First-principles data

ZrTaC2 [C2/m] by DFT (PBEsol) -> volume of the unit cell 187.7 Å³, number of formula units Z 4
In6AlAs2Bi5 [Cm] by SevenNet-0 (machine-learned potential) -> volume of the unit cell (28 atoms) 1001 Å³, volume per atom 35.76 Å³
GeSb2Se2Te2 [Imm2] by DFT (r2SCAN) -> volume of the unit cell 422.0 Å³, number of atoms in the cell 14, volume per atom 30.14 Å³
InGa4P5 [R3m] by PET-OMat-S (machine-learned potential) -> volume of the unit cell (hexagonal axes) 658.6 Å³, number of formula units Z 3